Computed values

[r2SCAN] magnesium cadmium sulfide MgCd3S4 in P-4m2: volume = 25 Å³ per atom
[r²SCAN+U] BaMoF6 in R-3 (remark: has imaginary modes): maximum imaginary frequency in the phonon spectrum (given as negative) = -53 cm⁻¹, upper limit of the phonon spectrum = 654 cm⁻¹, highest LO phonon frequency at Γ = 654 cm⁻¹
[r²SCAN+rVV10] C14H20CuN4O12Zn in P-1: E_form = -0.6 eV atom⁻¹
[r2SCAN] Ca3Co2Ga9 intermetallic in Immm: magnetic moment per atom = 0.0 μ_B/atom